Simulation summary

formula; space group; functional; unscreened intraband plasma energy [eV]; lowest-energy plasmon [eV]; −Re(ε)/Im(ε) at a wavelength of 633 nm; solar absorptivity of the opaque material [%]; daylight transmittance of a 10 nm film [%]; mean interband ε″ (800–2500 nm)
Ag4InSb; F-43m; r²SCAN; 5.54; 9.78; 0.27; 28; 18; 49